Simulation summary

B2 HoZn | r2SCAN | unscreened free-electron (Drude) plasma energy: 4.47 eV | energy of the lowest plasmon mode: 13.09 eV | α_s (opaque sample): 47 % | visible light transmittance of a 10 nm film: 25 % | average imaginary part of the interband relative permittivity (800–2500 nm): 16
Ba2PtZn3Sn4 (P-4m2) | r2SCAN | unscreened free-electron (Drude) plasma energy: 4.49 eV | minimum unscreened plasma energy over polarizations: 2.70 eV | energy of the lowest plasmon mode: 11.36 eV | α_s (opaque sample): 39 % | visible light transmittance of a 10 nm film: 24 % | spectral width of the hyperbolic regime: 0.00 eV
ScW4Mo5 (P4/mmm) | r2SCAN | unscreened free-electron (Drude) plasma energy: 4.48 eV | minimum unscreened plasma energy over polarizations: 2.47 eV | energy of the lowest plasmon mode: 15.46 eV | localized surface plasmon resonance quality factor −ε_1/ε_2 at 633 nm: 0.18 | α_s (opaque sample): 34 % | visible light transmittance of a 10 nm film: 17 %
tetragonal ScHfFeCo (P4mm) | r2SCAN | unscreened free-electron (Drude) plasma energy: 3.51 eV | minimum unscreened plasma energy over polarizations: 3.35 eV | energy of the lowest plasmon mode: 15.01 eV | α_s (opaque sample): 48 % | visible light transmittance of a 10 nm film: 23 % | spectral width of the hyperbolic regime: 0.00 eV
monoclinic In4Sn2Bi5 (C2/m) | r2SCAN+rVV10 | unscreened free-electron (Drude) plasma energy: 4.87 eV | minimum unscreened plasma energy over polarizations: 4.39 eV | energy of the lowest plasmon mode: 12.72 eV | localized surface plasmon resonance quality factor −ε_1/ε_2 at 633 nm: 0.94 | α_s (opaque sample): 23 % | visible light transmittance of a 10 nm film: 17 %
tetragonal Pd12ZnBi3 (P4/mmm) | r2SCAN | unscreened free-electron (Drude) plasma energy: 2.36 eV | minimum unscreened plasma energy over polarizations: 1.72 eV | localized surface plasmon resonance quality factor −ε_1/ε_2 at 633 nm: 0.07 | α_s (opaque sample): 36 % | visible light transmittance of a 10 nm film: 13 % | spectral width of the hyperbolic regime: 0.00 eV
hexagonal Pd6In2Te (P-62m) | r2SCAN | unscreened free-electron (Drude) plasma energy: 3.91 eV | localized surface plasmon resonance quality factor −ε_1/ε_2 at 633 nm: 0.40 | α_s (opaque sample): 39 % | visible light transmittance of a 10 nm film: 27 % | spectral width of the hyperbolic regime: 0.00 eV | average imaginary part of the interband relative permittivity (800–2500 nm): 42
tetragonal TiPd2Pt (P4/mmm) | r2SCAN | unscreened free-electron (Drude) plasma energy: 2.65 eV | minimum unscreened plasma energy over polarizations: 2.54 eV | energy of the lowest plasmon mode: 21.68 eV | α_s (opaque sample): 37 % | visible light transmittance of a 10 nm film: 8 % | spectral width of the hyperbolic regime: 0.00 eV
tetragonal SnBi (I-4m2) | r2SCAN+rVV10 | unscreened free-electron (Drude) plasma energy: 8.69 eV | minimum unscreened plasma energy over polarizations: 8.41 eV | energy of the lowest plasmon mode: 14.26 eV | localized surface plasmon resonance quality factor −ε_1/ε_2 at 633 nm: 2.1 | α_s (opaque sample): 14 % | visible light transmittance of a 10 nm film: 20 %
trigonal Ca6IrPt (P-31c) | r2SCAN | unscreened free-electron (Drude) plasma energy: 2.30 eV | energy of the lowest plasmon mode: 9.92 eV | localized surface plasmon resonance quality factor −ε_1/ε_2 at 633 nm: 0.69 | α_s (opaque sample): 41 % | visible light transmittance of a 10 nm film: 49 % | spectral width of the hyperbolic regime: 0.00 eV
TaOs3Be8 (P3m1) | r2SCAN | unscreened free-electron (Drude) plasma energy: 3.52 eV | minimum unscreened plasma energy over polarizations: 2.59 eV | energy of the lowest plasmon mode: 22.61 eV | α_s (opaque sample): 43 % | visible light transmittance of a 10 nm film: 19 % | spectral width of the hyperbolic regime: 0.00 eV
FeNbN (P4/nmm) | r2SCAN | unscreened free-electron (Drude) plasma energy: 4.79 eV | minimum unscreened plasma energy over polarizations: 2.39 eV | energy of the lowest plasmon mode: 16.57 eV | α_s (opaque sample): 45 % | visible light transmittance of a 10 nm film: 25 % | spectral width of the hyperbolic regime: 0.24 eV
orthorhombic Y3Rh7P2 (Cmmm) | r2SCAN | unscreened free-electron (Drude) plasma energy: 3.31 eV | minimum unscreened plasma energy over polarizations: 2.81 eV | energy of the lowest plasmon mode: 13.14 eV | localized surface plasmon resonance quality factor −ε_1/ε_2 at 633 nm: 0.05 | α_s (opaque sample): 40 % | visible light transmittance of a 10 nm film: 19 %
hexagonal Sc4GaC2Bi (P-6m2) | r2SCAN | unscreened free-electron (Drude) plasma energy: 4.37 eV | minimum unscreened plasma energy over polarizations: 0.50 eV | energy of the lowest plasmon mode: 13.15 eV | α_s (opaque sample): 47 % | visible light transmittance of a 10 nm film: 34 % | spectral width of the hyperbolic regime: 0.34 eV
tetragonal Mg2Ir5ZnP2 (P4/mbm) | r2SCAN | unscreened free-electron (Drude) plasma energy: 4.05 eV | minimum unscreened plasma energy over polarizations: 2.86 eV | energy of the lowest plasmon mode: 20.58 eV | localized surface plasmon resonance quality factor −ε_1/ε_2 at 633 nm: 0.06 | α_s (opaque sample): 42 %
Pt9Sn2Bi (P4/mmm) | r2SCAN | unscreened free-electron (Drude) plasma energy: 2.57 eV | minimum unscreened plasma energy over polarizations: 2.07 eV | energy of the lowest plasmon mode: 21.82 eV | α_s (opaque sample): 44 % | visible light transmittance of a 10 nm film: 11 % | spectral width of the hyperbolic regime: 0.00 eV